Formula  Symmetry  Method  n-type Fermi-level limit below the conduction band edge [eV]
orthorhombic barium disilicide  Pnma, no. 62  r2SCAN with HSE06 band edges  -0.69